First-principles data

tetragonal Cu1 La1 Ni1 Sn2 (P4/nmm, no. 129) by r²SCAN -> field gradient Vzz (La) 2.90 ×10²¹ V/m², field gradient's asymmetry (La) 0.00, quadrupole coupling size (La) 14.4 MHz, highest NQR line (La) 3.10 MHz, field gradient Vzz (Ni) -0.48 ×10²¹ V/m², field gradient's asymmetry (Ni) 0.00
rhombohedral In12 Mg7 Sn1 (R$\bar{3}$, no. 148) by r²SCAN -> field gradient Vzz (Sn) 12.3 ×10²¹ V/m², field gradient's asymmetry (Sn) 0.00